Calculated properties

At the r2SCAN+rVV10 level, YScB2O6 in R-3 shows a volume of the conventional unit cell (hexagonal axes, Z = 3) of 324.6 Å³.